Calculations on In substituting for Pd in BaLa2PdO5 [P4/mbm] (1 in 4) with HSE06 yield a substitutional energy of 1.35 eV.

With HSE06, we obtain for the point defect Cu(Mg) (site 1 of 2) in Mg3HfZr12 [#123] (1 in 6) a substitutional energy of 0.34 eV.

With PET-OMAD-S (machine-learned potential), we obtain for the point defect Au(Sn) in D019 Ti3Sn (1 in 6) a substitutional energy of 0.54 eV.

Calculations on the point defect As(Se) (6-fold site) in Sb2SeTe2 [#2] (1 in 6) with HSE06+D3(BJ) (remark: doubtful: it includes the strain energy of another functional's geometry) yield a substitutional energy of 1.04 eV.

With PBEsol, we obtain for the point defect Mn(Ti) in Ti2MoCu [#123] (1 in 16) a substitutional energy of 0.77 eV.

Calculations on the point defect Sn(Al) (site 2 of 3) in La2PtCu3Al4 [#21] (1 in 12) with PBEsol yield a substitutional energy of -0.30 eV.

Calculations on the point defect Li(W) in WAl5 [#182] (1 in 8) with rev-vdW-DF2 (remark: doubtful: it includes the strain energy of another functional's geometry) yield a substitutional energy of 1.24 eV.

Calculations on the point defect La(Ti) in CsCl-type TiRu (1 in 16) with r²SCAN (remark: doubtful: it includes the strain energy of another functional's geometry) yield a substitutional energy of 3.79 eV.

With optB86b-vdW, we obtain for the point defect Zn(Si) (site 1 of 3) in open-framework silicon (Si24) (1 in 60) (remark: doubtful: it includes the strain energy of another functional's geometry) a substitutional energy of 1.90 eV.

With PBEsol, we obtain for the point defect Zn(Cd) (next to 1 S and 3 Se) in MgCd5S2Se4 [#146] (1 in 10) a substitutional energy of -0.21 eV.

Calculations on the point defect Ga(Zn) in AgCuZnGeTe4 [#82] (1 in 5) with HSE06 (remark: doubtful: it includes the strain energy of another functional's geometry) yield a substitutional energy of 0.70 eV.

With LDA, we obtain for the point defect S(F) in LiF2H [#166] (1 in 16) (remark: doubtful: it includes the strain energy of another functional's geometry) a substitutional energy of 6.75 eV.

With r2SCAN+SOC, we obtain for the point defect Ga(Si) (site 1 of 2) in NbTi2Si2C5 [#156] (1 in 8) a substitutional energy of 0.68 eV.

Calculations on the point defect In(Hf) in dihafnium sulfide [#194] (1 in 16) with r²SCAN yield a substitutional energy of 1.13 eV.

Calculations on the point defect Bi(Te) in Cu2CdGeSe2Te2 [#42] (1 in 8) with LDA yield a substitutional energy of 1.11 eV.

With PET-MAD-S 1.6 (machine-learned potential), we obtain for Hf substituting for Zr in Zr3TiWSi3 [P-6c2] (1 in 12) a substitutional energy of 0.07 eV.

With LDA, we obtain for the point defect As(Ir) in Cs2KIrBr6 [#225] (1 in 4) (remark: doubtful: it includes the strain energy of another functional's geometry) a substitutional energy of -0.97 eV.

With AM05, we obtain for the point defect In(Pd) in SrMgPdGe2 [#119] (1 in 5) (remark: doubtful: it includes the strain energy of another functional's geometry) a substitutional energy of 0.65 eV.

With LDA, we obtain for the point defect Cu(Si) in A15 trimolybdenum silicide [#223] (1 in 8) (remark: doubtful: it includes the strain energy of another functional's geometry) a substitutional energy of 1.49 eV.

With PBEsol, we obtain for the point defect W(Pd) (4-fold site) in palladium silicide [#157] (1 in 18) a substitutional energy of 3.04 eV.

Calculations on Cd substituting for Pd in Y3PdAg2 [P-3m1] (1 in 6) with optPBE-vdW (remark: doubtful: it includes the strain energy of another functional's geometry) yield a substitutional energy of 1.00 eV.

Calculations on the point defect Bi(Se) in Ba2Ag2SeTeF2 [#99] (1 in 4) with SevenNet-0 (machine-learned potential) yield a substitutional energy of 1.71 eV.

With r²SCAN, we obtain for the point defect Cl(O) (4-fold site) in gadolinium chromite [#62] (1 in 24) (remark: not the ground state) a substitutional energy of 5.11 eV.

Calculations on La substituting for Sc in ScNiZn4 [Pmma] (1 in 4) with WC (remark: doubtful: it includes the strain energy of another functional's geometry) yield a substitutional energy of 0.59 eV.